Computed values

Crystal & Space group & Case & Method & Remark & Seebeck coefficient at 300 K (doping 1e+18 per cm³) [μV/K] & Seebeck coefficient at 300 K (doping 1e+19 per cm³) [μV/K] & Seebeck coefficient at 300 K (doping 1e+20 per cm³) [μV/K] & Seebeck coefficient at 300 K (doping 1e+21 per cm³) [μV/K] \\
\hline
K$_2$Pb$_2$Ge$_2$O$_7$ & P$\bar{3}$ & n-type carriers & r2SCAN with spin–orbit coupling & - & -495 & -299 & -126 & -44 \\
Ba2Sc2O5 & Pbam & electrons & r2SCAN with spin–orbit coupling & - & -512 & -316 & -143 & -47 \\
MgHgSe$_2$ & Cm & p-type carriers & HSE06 with spin–orbit coupling & - & 473 & 283 & 136 & 52 \\
SbO(PO$_4$) & C2/c & p-type carriers & HSE06 with spin–orbit coupling & - & 714 & 516 & 323 & 150 \\
LaSiBO$_5$ & P3$_1$ & n-type carriers & r2SCAN with spin–orbit coupling & The electrons are so heavy that they may hop rather than move in bands, which the calculation assumes & -856 & -657 & -459 & -261 \\
LuBiO$_2$ & R$\bar{3}$m & n-type carriers & HSE06 with spin–orbit coupling & - & 0 & 0 & -3 & -2 \\
MgMoO4 & C2/c & electrons & HSE06 with spin–orbit coupling & - & -610 & -412 & -221 & -71 \\
Cs$_2$UO$_2$Br$_4$ & P2$_1$/c & p-type carriers & r2SCAN with spin–orbit coupling & The holes are so heavy that they may hop rather than move in bands, which the calculation assumes & 723 & 525 & 326 & 122 \\
Ba$_3$SbBO$_3$ & P6$_3$/mmc & p-type carriers & r2SCAN with spin–orbit coupling & - & 647 & 448 & 250 & 54 \\
BaCu$_2$GeSeS$_3$ & P1 & p-type carriers & r2SCAN with spin–orbit coupling & The undoped crystal's own electrons and holes change the coefficient by 10 μV/K or more up to 10¹⁸ per cm³ at 900 K, and the second set's often at heavier doping and lower temperature too. Those values hang on the gap, and on giving electrons and holes the same relaxation time. r2SCAN usually makes a gap too narrow. HSE06 gives these bands a gap of 1.60 eV & 449 & 256 & 95 & 23 \\
IrBiP & P2$_1$/c & n-type carriers & r2SCAN with spin–orbit coupling & The undoped crystal's own electrons and holes change the coefficient by 10 μV/K or more up to 10¹⁸ per cm³ at 300 K, up to 10¹⁹ at 600 K and up to 10²⁰ at 900 K, and the second set's often at heavier doping and lower temperature too. Those values, of which some even have their sign reversed, hang on the gap, and on giving electrons and holes the same relaxation time. r2SCAN usually makes a gap too narrow. HSE06 gives these bands a gap of 0.44 eV & -390 & -296 & -112 & -39 \\
CaHfO$_3$ & R$\bar{3}$ & p-type carriers & HSE06 with spin–orbit coupling & - & 789 & 591 & 393 & 202 \\
Pt3Sb & I4/mmm & electrons & HSE06 with spin–orbit coupling & - & -5 & -5 & -5 & -3 \\
Na$_2$SiO$_3$ & Cmc2$_1$ & p-type carriers & HSE06 with spin–orbit coupling & - & 760 & 562 & 366 & 183 \\
Na$_2$ZnS$_2$ & Ibam & p-type carriers & HSE06 with spin–orbit coupling & - & 623 & 426 & 239 & 90 \\
Na$_4$P$_2$S$_6$ & C2/m & n-type carriers & r2SCAN with spin–orbit coupling & - & -462 & -269 & -115 & -40 \\
Nb$_2$PdS$_6$ & C2/m & n-type carriers & r2SCAN with spin–orbit coupling & The undoped crystal's own electrons and holes change the coefficient by 10 μV/K or more up to 10²¹ per cm³ at 300 K, up to 10²¹ at 600 K and up to 10²¹ at 900 K, and the second set's often at heavier doping and lower temperature too. Those values hang on the overlap, and on giving electrons and holes the same relaxation time. r2SCAN can close a real gap. HSE06 gives these bands a gap of 0.01 eV & -19 & -19 & -18 & -8 \\
BaB$_4$O$_7$ & Pnma & n-type carriers & HSE06 with spin–orbit coupling & - & -614 & -416 & -225 & -71 \\
Mg5CdO6 & C2/m & holes & r2SCAN with spin–orbit coupling & - & 564 & 367 & 182 & 58 \\
C$_9$H$_9$Br$_2$CuN$_2$ & C2/m & p-type carriers & HSE06 with spin–orbit coupling & The holes are so heavy that they may hop rather than move in bands, which the calculation assumes & 723 & 524 & 326 & 130 \\
BaDy2PdO5 & P4/mbm & electrons & DFT-HSE06 & - & -723 & -525 & -327 & -138 \\
ZnAuF$_5$ & P$\bar{1}$ & p-type carriers & HSE06 with spin–orbit coupling & - & 669 & 471 & 280 & 116 \\
K$_2$ZnTe$_2$ & Ibam & p-type carriers & r2SCAN with spin–orbit coupling & - & 558 & 363 & 189 & 64 \\
ZrSnS$_3$ & Pnma & n-type carriers & HSE06 with spin–orbit coupling & - & -586 & -388 & -196 & -40 \\